We ran GGA-PBEsol on MnCo5Ga2 (I4/mmm) and found that its density of states within about 0.2 eV of the Fermi level is 0.808 states/eV per atom, its spin polarisation near the Fermi level is -37.44 % and its largest spin moment on one atom is 2.722 μB.

We ran r²SCAN on Ca2IrAg (P4/mmm) and found that its electrons per atom (filled shells, Ir 5d) is 8.7, its band centre from the Fermi level (filled shells, Ir 5d) is -1.82 eV, its electrons per atom (filled shells, Ag 4d) is 9.9 and its band centre from the Fermi level (filled shells, Ag 4d) is -5.02 eV.

We ran r²SCAN+rVV10 on Ce3Pd3Bi4 (I-43d) and found that its volume is 25.3 Å³ per atom.

When Hf2Pd3Cu2 (C2/m) is calculated with r²SCAN, the interband ε2 (0.5 eV) is 23, the interband ε2 (0.75 eV) is 33, the interband ε2 (1 eV) is 24, the interband ε2 (1.25 eV) is 27, the interband ε2 (1.5 eV) is 22 and the interband ε2 (2 eV) is 19.

We ran r²SCAN+rVV10 and r²SCAN on CdZnTeSe (R3m) and found that its largest longitudinal e is 0.06 C/m², its largest longitudinal d is 2.2 pC/N, its largest shear d is 4.4 pC/N, its size of hydrostatic d is 0.7 pC/N, its largest longitudinal g is 21.3 mV m/N and its largest thickness coupling k2 is 0.0 %.

We ran HSE03 on UIr2 (Fd-3m) and found that its density of states within about 0.2 eV of the Fermi level is 0.884 states/eV per atom, its spin polarisation near the Fermi level is 1.45 % and its largest spin moment on one atom is 1.831 μB.

We ran r²SCAN on Heusler DyAg2In and found that its resistivity at 300 K is 20.0 μΩ cm.

We ran rVV10 on Y2H2SeS3 (Pm) (+1.5% axial strain in the [010] direction) and found that its calculated smallest direct gap is 2.217 eV.

When RbTiSnCl6 (C2) is calculated with r²SCAN+U+rVV10, the net moment is 0.11 μB per atom.

When LiLaO2 (P2_1/c) is calculated with r²SCAN, the shear modulus is 52.6 GPa, the Young's modulus is 136 GPa, the Poisson ratio is 0.29, the density is 5.64 g/cm³, the hydrostatic bulk modulus is 103 GPa and the universal anisotropy index is 0.58.

When Nb2RuSi2 (P4/mbm) is calculated with r²SCAN, the permittivity at 633 nm (ε1) is 15 and the permittivity at 633 nm (ε2) is 26.

We ran r²SCAN on Hf2MoIr (Fm-3m) and found that its net spin moment (with spin-orbit coupling) is 0.07 μB per formula unit.

When Zr4AlSi (I422) is calculated with r²SCAN, the permittivity at 633 nm (ε1) is 2.0 and the permittivity at 633 nm (ε2) is 18.

When sulvanite-type Cu3VSe4 (temp. 300 K) is calculated with r²SCAN, the frequency below which heat is carried in 100 nm grains (50%) is 48 cm-1 and the frequency below which heat is carried in 100 nm grains (90%) is 82 cm-1.

We ran r²SCAN+U on FeCmO3 (Pnma) and found that its distance to the next valence band of its spin is 0.00 eV.

When Mo4ZnGaC2 (P-6m2) is calculated with r²SCAN, the states at the Fermi level per eV per atom of its element (Mo 4d) is 0.79, the states at the Fermi level per eV per atom of its element (Zn 3d) is 0.013, the states at the Fermi level per eV per atom of its element (Ga 4s) is 0.065, the states at the Fermi level per eV per atom of its element (Ga 4p) is 0.12 and the states at the Fermi level per eV per atom of its element (C 2p) is 0.068.

We ran the study of a defect (r²SCAN+rVV10, against HSE06's band edges) on interstitial H in Lu2MgS4 (Fd-3m) and found that its defect's formation energy in mid-gap, under the growth that favours it is 1.43 eV.

When TiSHCl (R3m) is calculated with PBEsol+DMFT, the largest lasting moment of a d shell in the paramagnet is 0.041 μB and the largest instantaneous moment of a d shell is 1.491 μB.

We ran r²SCAN on Ca2Ru2Si2C (C2/m) and found that its shear modulus is 61.5 GPa, its Young's modulus is 152 GPa, its Poisson ratio is 0.24, its density is 4.80 g/cm³, its hydrostatic bulk modulus is 95.7 GPa and its universal anisotropy index is 0.39.

When baryte (BaSO4) (temp. 300 K) is calculated with r²SCAN, the cubic forces at classical thermal displacements percent of harmonic is 13.

When SrNiZn2Ga (Imm2) is calculated with r²SCAN, the interband ε2 (0.5 eV) is 52, the interband ε2 (0.75 eV) is 44, the interband ε2 (1 eV) is 29, the interband ε2 (1.25 eV) is 23, the interband ε2 (1.5 eV) is 16 and the interband ε2 (2 eV) is 15.

When Sr2AuIn8 (P4/mmm) is calculated with r²SCAN, the resistivity times mean free path along worst axis is 20.1 ×10⁻¹⁶ Ω m².

We ran r²SCAN on a Nb3B2(201) slab (P4/mbm) (remark: on (201), next to B and Nb) and found that its barrier to splitting adsorbed N2 in r2SCAN is 0.60 eV, its energy of N2's fragments side by side in r2SCAN is -3.00 eV and its transition-state energy for splitting N2 in r2SCAN is -0.804 eV.

We ran HSE on LiAlP2Se6 (P-31c) and found that its calculated band gap is 2.80 eV.

We ran r²SCAN+rVV10 on SrCaZnSbP (Cmc21) (at 600 K) and found that its lattice thermal conductivity (a) is 1.3 W/(m K), its lattice thermal conductivity (b) is 0.65 W/(m K) and its lattice thermal conductivity (c) is 0.75 W/(m K).

We ran r²SCAN on CuScGeSe3 (Cmcm) and found that its nearest neighbours (Cu–Se) is 2.42 Å, its nearest neighbours (Sc–Se) is 2.74 Å and its nearest neighbours (Cu–Ge) is 2.77 Å.

We ran LDA on Pt4Se7Te (P3m1) (remark: doubtful: it relaxed to a cell whose proportions differ from the given one's by over 8%) and found that its density of states within about 0.4 eV of the Fermi level is 0.311 states/eV per atom.

When La2Zn4GaAl3 (P-4m2) is calculated with r²SCAN, the resistivity times mean free path along worst axis is 22.3 ×10⁻¹⁶ Ω m².

When a LaGe(100) slab (Cmcm) (LaGe-terminated, with LaGe beneath) is calculated with r²SCAN, the outer atoms move out from slab middle (Ge) is -0.07 Å.

We ran GGA-PBEsol on Ba2SrLu4O9 (R3) and found that its hole mass (harmonic mean over directions) is 1.086 m_e, its shear modulus (Hill average) is 56.84 GPa, its Young's modulus (Hill average) is 147.8 GPa, its elastic constant C11 is 213.5 GPa, its elastic constant C12 is 95.06 GPa and its elastic constant C13 is 64.73 GPa.

We ran r²SCAN on Fe3Al2 (Fdd2) and found that its resistivity times mean free path along worst axis is 20.3 ×10⁻¹⁶ Ω m² and its spin polarisation of current is 65 %.

We ran r²SCAN+SOC on holes in BaAl(BO3)F2 (P-62c) (remark: The holes are so heavy that they may hop rather than move in bands, which the calculation assumes) and found that its Seebeck coefficient at 900 K (doping 1e+18 per cm³) is 870 μV/K, its Seebeck coefficient at 900 K (doping 1e+19 per cm³) is 672 μV/K, its Seebeck coefficient at 900 K (doping 1e+20 per cm³) is 473 μV/K and its Seebeck coefficient at 900 K (doping 1e+21 per cm³) is 274 μV/K.